Computed values

We ran r2SCAN+rVV10 on the Li2H3IO6(10-10) surface (#173) and found that its surface IP is 7.35 eV.

When Cr5Si3 (#193) (double counting: fixed, bands: pbesol, kelvin: 600) is calculated with PBEsol+DMFT at 600 K with a fixed double counting, paramagnetic, the Eg (DMFT, paramagnetic) is 0.0 eV, the mass enhancement m*/m from DFT+DMFT is 2.06, the DMFT Sommerfeld coefficient per mole of formula units is 57.0 mJ/(mol K²), the largest dynamically screened local magnetic moment along a single axis in the paramagnetic phase (DMFT) is 1.01 μB and the largest single-axis instantaneous local moment from dynamical mean-field theory is 2.25 μB. Experimentally, Cr5Si3 (I4/mcm) has a band gap of 0 eV (metallic, no gap).

We ran r2SCAN with HSE06's shift on Ge0.16As0.17Se0.67 glass (remark: a learned potential made the glass) and found that its n at 1550 nm is 2.602.

When MgAs2Te4 (#166) is calculated with r2SCAN+rVV10, the volume is 27.9 Å³ per atom.

When BiMg2MnO6 (#146) is calculated with r2SCAN+U, the number of electrons in occupied 6s states per Bi atom is 1.5, the centre of gravity of the occupied Bi 6s states with respect to the top of the valence band is -8.94 eV, the number of electrons in occupied 6p states per Bi atom is 1.2, the centre of gravity of the occupied Bi 6p states with respect to the top of the valence band is -4.98 eV, the number of electrons in occupied 3d states per Mn atom is 4.8 and the centre of gravity of the occupied Mn 3d states with respect to the top of the valence band is -4.58 eV.

We ran r2SCAN+U on FePO4·H2O (#15) and found that its E_above_hull is 0.0 meV per atom and its theoretical density is 3.19 g/cm3.

We ran r2SCAN on ThRu2B2 (#70) and found that its spin polarization P of the electric current (P < 0 for minority spin) is 0.00 %, its lowest plasma frequency ωp along any direction is 2.89 eV, its intraband plasma frequency maximised over crystal directions is 4.11 eV, its ρλ product is 21.3 10⁻¹⁶ Ω m², its (ρλ)_min (best transport axis) is 15.3 10⁻¹⁶ Ω m² and its resistivity times electron mean free path along the axis where the product is largest is 28.6 10⁻¹⁶ Ω m².

When olivine-type Mg2SiS4 (at 600 K) is calculated with r2SCAN, the phonon frequency below which 50% of the heat is carried for a grain size of 100 nm is 78 1/cm and the phonon frequency below which 90% of the heat is carried for a grain size of 100 nm is 196 1/cm.

When the Y3C4(101) surface (#128) (YC-terminated, with YC, C and YC beneath and, on the other side, C-terminated, with C beneath) is calculated with r2SCAN, the surface energy averaged over both terminations is 1.37 J m-2 and the average tensile surface stress (τ11 + τ22)/2 is 0.3 N/m.

When TiNiPtGa (#119) is calculated with r2SCAN, the stiffness matrix element C11 is 254 GPa, the stiffness matrix element C12 is 150 GPa, the stiffness matrix element C13 is 164 GPa, the stiffness matrix element C33 is 270 GPa, the stiffness matrix element C44 is 94.8 GPa and the stiffness matrix element C66 is 85.7 GPa.

We ran MS1 on CsCd2BO3Cl2 (#155) and found that its me* is 0.55 m_0.

When Rh5ZnIn4 (#123) is calculated with r2SCAN, the stiffness matrix element C11 is 249 GPa, the stiffness matrix element C12 is 139 GPa, the stiffness matrix element C13 is 143 GPa, the stiffness matrix element C33 is 244 GPa, the stiffness matrix element C44 is 89.2 GPa and the stiffness matrix element C66 is 92.4 GPa.

When Li incorporated on the Sr sublattice (Li_{Sr}) in Sr2(NO3)(OH)3 (#189) (in equilibrium with the phases into which the crystal would decompose) is calculated with r2SCAN with HSE06 band edges (remark: further charges may be stable), the defect formation energy at the valence band maximum (q = +1) is 3.20 eV, the defect formation energy at the valence band maximum (q = 0) is 2.48 eV and the defect formation energy at the valence band maximum (q = -1) is 4.38 eV.

We ran HSE06 + spin-orbit coupling on holes in Ba2Ge (#62) and found that its thermopower S with 1e+18 carriers/cm³ at 600 K is 154 μV/K, its thermopower S with 1e+19 carriers/cm³ at 600 K is 315 μV/K, its thermopower S with 1e+20 carriers/cm³ at 600 K is 159 μV/K and its thermopower S with 1e+21 carriers/cm³ at 600 K is 92 μV/K.

We ran r2SCAN on Ni incorporated on the Au sublattice (Ni_{Au}) (next to 6 Ga and 3 Sc) in ScAuGa (#157) (1 in 9) and found that its density of electronic states g(E) within roughly 0.4 eV on either side of the Fermi level is 0.299 states/eV per atom.

When a Pd (001) coating on TiO2 (101) (rutile type) is calculated with r2SCAN+rVV10 (remark: this method failed a lab check: a work of adhesion's change between two substrates), the work of interfacial separation per unit area is 1.34 J m-2, the metal–substrate work of adhesion Wa (not exceeding 2σ_metal) is 1.34 J m-2 and the equilibrium contact angle is 111 degrees.

When SnSe5 (#12) is calculated with r2SCAN + spin-orbit coupling (remark: The undoped crystal's own electrons and holes change the coefficient by 10 μV/K or more up to 10¹⁸ per cm³ at 600 K and up to 10¹⁹ at 900 K, and the second set's often at heavier doping and lower temperature too. Those values, of which some even have their sign reversed, hang on the gap, and on giving electrons and holes the same relaxation time. r2SCAN usually makes a gap too narrow. HSE06 gives these bands a gap of 0.76 eV), the largest principal value of the undoped σ/τ tensor at room temperature is 0.00017 ×10¹⁸ per Ω m s, the largest principal value of the undoped σ/τ tensor at 600 K is 0.072 ×10¹⁸ per Ω m s, the largest principal value of the undoped σ/τ tensor at 900 K is 0.74 ×10¹⁸ per Ω m s, the undoped σ/τ along the second-best conducting axis at room temperature is 0.00016 ×10¹⁸ per Ω m s, the undoped σ/τ along the second-best conducting axis at 600 K is 0.070 ×10¹⁸ per Ω m s and the undoped σ/τ along the second-best conducting axis at 900 K is 0.72 ×10¹⁸ per Ω m s.

When ScAuAg2 (I4/mmm) is calculated with optB88-vdW, the density of electronic states g(E) within roughly 0.2 eV on either side of the Fermi level is 0.449 states/eV per atom and the Fermi velocity averaged over the Fermi surface is 4.984 10⁵ m/s.

When an isolated sheet of FeWO4Cl (#129) (2 layers) is calculated with rVV10 (remark: not the ground state), the cleavage energy Ecl is 0.51 J m-2.

We ran r2SCAN on MnSnVSe3 (#63) and found that its EFG tensor eigenvalue Vzz for V is -2.10 ×10²¹ V/m², its V-site field-gradient asymmetry parameter is 0.96, its unsigned quadrupole coupling constant (QCC) of V is 2.65 MHz and its highest nuclear quadrupole resonance frequency of vanadium is 0.511 MHz.

We ran HSE06 on Ta3V3RhNi (#146) and found that its density of electronic states g(E) within roughly 0.4 eV on either side of the Fermi level is 0.677 states/eV per atom, its isotropic shear modulus μ (Hill approximation) is 103.3 GPa, its VRH Young's modulus is 268.7 GPa, its highest Γ-point phonon frequency of the simulation cell is 349.8 1/cm, its polycrystalline Poisson's ratio ν (Hill average) is 0.301 and its longitudinal wave velocity of the polycrystalline aggregate is 5.481 km/s.

We ran HSE06 on N incorporated on the O sublattice (N_{O}) in cubic Sc2O3 (remark: further charges may be stable) and found that its E_ZPL (electron capture, initial charge 0) is 3.50 eV, its dFC (electron capture, initial charge state 0) is 1.10 eV, its average phonon energy ⟨ħω⟩ for electron trapping at a defect of charge 0 is 63 meV, its lower bound on the Huang–Rhys factor S for electron capture in charge state 0 is 17.3, its classical barrier height Eb for radiationless electron capture at defect charge 0 is 1.32 eV and its Eem (radiative e⁻ capture, initial charge 0) is 2.40 eV.

When CdSiN2 (#122) is calculated with r2SCAN, the frequency of the most intense Raman mode is 587 1/cm, the % of total integrated Raman intensity in the dominant peak is 62, the absolute Raman efficiency of the dominant peak is 77 ×10⁻⁹ per cm per sr, the differential Raman cross section per unit volume summed over all lines is 120 ×10⁻⁹ per cm per sr and the average electronic contribution to the dielectric constant is 5.35.

When the (111) surface of BaSrMg2 (Fm-3m) (ending in half a plane of Sr over Mg) is calculated with r2SCAN, the workfunction is 2.62 eV.